Calculated properties

crystal	space group	theory	remark	result
Ge1 Mn2 Sn1 Sr2	#74	r2SCAN	not the ground state; doubtful	unit-cell volume (24 atoms) 642.1 Å³; volume per atom 26.75 Å³
Co1 Hf2	#140	HSE06	-	volume of the conventional unit cell (Z = 4) 215.4 Å³
LiBaBiI5Cl	P1	PBEsol	-	unit cell volume 348.4 Å³; number of formula units Z 1
Ca2 O6 Ru1 Zr1	#225	SevenNet-0 (machine-learned potential)	-	cell volume V (Z = 4) 527.9 Å³